Computed values

Formula & Space group & Method & Result \\
\hline
orthorhombic Ca₂ZnSi₃ & Fmmm, no. 69 & r²SCAN & elastic constant C44 41.4 GPa; elastic constant C55 56.9 GPa; elastic constant C66 41.5 GPa \\
SrAl3(BO3)4 & R32 & r²SCAN & elastic constant C11 365 GPa; elastic constant C12 181 GPa; elastic constant C13 97.6 GPa; elastic constant C33 213 GPa; elastic constant C44 70.9 GPa; elastic constant C14 20.1 GPa \\
monoclinic Ag₂IF·H₂O & P2₁, no. 4 & r2SCAN+rVV10 and r2SCAN & elastic constant C44 8.0 GPa; elastic constant C55 13.2 GPa; elastic constant C66 11.3 GPa; elastic constant C15 -3.7 GPa; elastic constant C25 1.3 GPa; elastic constant C35 -6.8 GPa \\
CdGeAsP & Cc & r²SCAN & elastic constant C11 120 GPa; elastic constant C12 32.1 GPa; elastic constant C13 53.2 GPa; elastic constant C22 120 GPa; elastic constant C23 53.5 GPa; elastic constant C33 90.1 GPa \\
tetragonal ScTa₄C₄ & I4/m, no. 87 & r²SCAN & elastic constant C11 455 GPa; elastic constant C12 121 GPa; elastic constant C13 119 GPa; elastic constant C33 606 GPa; elastic constant C44 153 GPa; elastic constant C66 179 GPa \\
Mg2Rh2Ge & Immm & r²SCAN & elastic constant C44 26.0 GPa; elastic constant C55 37.1 GPa; elastic constant C66 72.0 GPa \\
monoclinic C₄H₅DyN₂O₇S & P2₁/c, no. 14 & r2SCAN+rVV10 & elastic constant C11 73.4 GPa; elastic constant C12 13.3 GPa; elastic constant C13 21.1 GPa; elastic constant C22 114 GPa; elastic constant C23 19.8 GPa; elastic constant C33 102 GPa \\
monoclinic HfAu₉ & C2/m, no. 12 & r²SCAN & elastic constant C11 188 GPa; elastic constant C12 149 GPa; elastic constant C13 129 GPa; elastic constant C22 185 GPa; elastic constant C23 139 GPa; elastic constant C33 195 GPa \\
orthorhombic Sc₅TiNi₆ & Immm, no. 71 & r²SCAN & elastic constant C11 188 GPa; elastic constant C12 88.3 GPa; elastic constant C13 93.9 GPa; elastic constant C22 185 GPa; elastic constant C23 93.5 GPa; elastic constant C33 160 GPa \\
tetragonal Ca₄Sb₂N & I4/mmm, no. 139 & r2SCAN+rVV10 & elastic constant C11 103 GPa; elastic constant C12 25.2 GPa; elastic constant C13 28.3 GPa; elastic constant C33 102 GPa; elastic constant C44 17.5 GPa; elastic constant C66 38.6 GPa \\
hexagonal La₃AgGeS₇ & P6₃, no. 173 & r²SCAN & elastic constant C11 107 GPa; elastic constant C12 36.9 GPa; elastic constant C13 47.1 GPa; elastic constant C33 109 GPa; elastic constant C44 33.8 GPa \\
Sc2NiRu & P4/mmm & r²SCAN & elastic constant C11 221 GPa; elastic constant C12 99.6 GPa; elastic constant C13 86.4 GPa; elastic constant C33 240 GPa; elastic constant C44 57.6 GPa; elastic constant C66 76.0 GPa \\
AgBiSnS4 & Imma & r2SCAN+rVV10 & elastic constant C11 92.9 GPa; elastic constant C12 40.7 GPa; elastic constant C13 53.9 GPa; elastic constant C22 90.7 GPa; elastic constant C23 58.8 GPa; elastic constant C33 81.6 GPa \\
monoclinic La₂Cu₃Au₂ & C2/m, no. 12 & r²SCAN & elastic constant C44 28.2 GPa; elastic constant C55 17.7 GPa; elastic constant C66 25.5 GPa; elastic constant C15 -4.0 GPa; elastic constant C25 0.8 GPa; elastic constant C35 -7.9 GPa \\
Sc2PtGa & P21/m & r²SCAN & elastic constant C44 68.9 GPa; elastic constant C55 35.7 GPa; elastic constant C66 71.2 GPa; elastic constant C15 11.0 GPa; elastic constant C25 6.9 GPa; elastic constant C35 -11.0 GPa \\
La2Pd7Al12 & P-6 & r²SCAN & elastic constant C11 175 GPa; elastic constant C12 95.8 GPa; elastic constant C13 76.3 GPa; elastic constant C33 225 GPa; elastic constant C44 52.2 GPa \\
monoclinic BaMgZn & C2/m, no. 12 & r²SCAN & elastic constant C44 14.3 GPa; elastic constant C55 6.0 GPa; elastic constant C66 14.3 GPa; elastic constant C15 3.6 GPa; elastic constant C25 0.9 GPa; elastic constant C35 -6.9 GPa \\
monoclinic Ni₂PtCu₂Ga₂ & C2/m, no. 12 & r²SCAN & elastic constant C46 -2.9 GPa \\
CdI2-type VI₂ & P-3m1, no. 164 & r2SCAN+U+rVV10 & elastic constant C11 59.2 GPa; elastic constant C12 14.6 GPa; elastic constant C13 8.3 GPa; elastic constant C33 23.5 GPa; elastic constant C44 6.6 GPa; elastic constant C14 -2.7 GPa \\
rhombohedral Bi₂MnSnO₆ & R3, no. 146 & r2SCAN+U & elastic constant C11 174 GPa; elastic constant C12 112 GPa; elastic constant C13 40.3 GPa; elastic constant C33 114 GPa; elastic constant C44 28.0 GPa; elastic constant C14 18.8 GPa \\
hexagonal MoTeSe & P6₃mc, no. 186 & r2SCAN+rVV10 & elastic constant C11 155 GPa; elastic constant C12 37.4 GPa; elastic constant C13 12.2 GPa; elastic constant C33 48.8 GPa; elastic constant C44 17.5 GPa \\
triclinic C₇H₇KO₆S & P-1, no. 2 & r2SCAN+rVV10 & elastic constant C11 23.6 GPa; elastic constant C12 17.4 GPa; elastic constant C13 7.4 GPa; elastic constant C22 39.9 GPa; elastic constant C23 12.8 GPa; elastic constant C33 46.6 GPa \\
alpha-LiAlH₄ & - & r²SCAN & elastic constant C46 -0.3 GPa \\
monoclinic Co₅Ni & C2/m, no. 12 & r²SCAN & elastic constant C44 159 GPa; elastic constant C55 88.2 GPa; elastic constant C66 149 GPa; elastic constant C15 52.1 GPa; elastic constant C25 -1.1 GPa; elastic constant C35 -49.6 GPa \\
hexagonal CaMg₂In₃ & P6₃/mmc, no. 194 & r²SCAN & elastic constant C11 59.5 GPa; elastic constant C12 47.5 GPa; elastic constant C13 19.6 GPa; elastic constant C33 70.0 GPa; elastic constant C44 11.1 GPa \\
Tb2TiO5 & Pnma & r²SCAN & elastic constant C11 212 GPa; elastic constant C12 95.6 GPa; elastic constant C13 105 GPa; elastic constant C22 257 GPa; elastic constant C23 123 GPa; elastic constant C33 243 GPa \\
orthorhombic Y₂SbSe & Pmmn, no. 59 & r2SCAN+rVV10 & elastic constant C44 28.0 GPa; elastic constant C55 80.4 GPa; elastic constant C66 28.7 GPa \\
tetragonal Hf₂MoRu & P4/mmm, no. 123 & r²SCAN & elastic constant C11 306 GPa; elastic constant C12 145 GPa; elastic constant C13 119 GPa; elastic constant C33 310 GPa; elastic constant C44 79.8 GPa; elastic constant C66 73.4 GPa \\
triclinic C₁₂H₃₂Cl₂MgN₄O₆ & P-1, no. 2 & r2SCAN+rVV10 & elastic constant C45 -1.7 GPa; elastic constant C46 0.2 GPa; elastic constant C56 1.5 GPa \\
In3BiTe & P21/m & r2SCAN+rVV10 & elastic constant C44 22.7 GPa; elastic constant C55 15.4 GPa; elastic constant C66 14.9 GPa; elastic constant C15 2.0 GPa; elastic constant C25 2.5 GPa; elastic constant C35 -1.9 GPa \\
monoclinic Pb₂Te₃ & C2/c, no. 15 & r2SCAN+rVV10 & elastic constant C46 -1.4 GPa \\
monoclinic Cu₂HfSe₃ & C2/m, no. 12 & r²SCAN & elastic constant C11 111 GPa; elastic constant C12 35.2 GPa; elastic constant C13 33.1 GPa; elastic constant C22 117 GPa; elastic constant C23 36.3 GPa; elastic constant C33 79.0 GPa \\